In3Ga12Al in P4/mmm by DFT-r2SCAN -> permittivity at 633 nm (ε1) -52, permittivity at 633 nm (ε2) 24
InZnNbTi in Pmmm, #47 by DFT-r2SCAN -> permittivity at 633 nm (ε1) 1.8, permittivity at 633 nm (ε2) 18
AlGaZr₄ in P4/mcc, #124 by DFT-r2SCAN -> permittivity at 633 nm (ε1) 2.2, permittivity at 633 nm (ε2) 17
Ag₁₁La₃ in Immm, #71 by DFT-r2SCAN -> permittivity at 633 nm (ε1) -9.5, permittivity at 633 nm (ε2) 13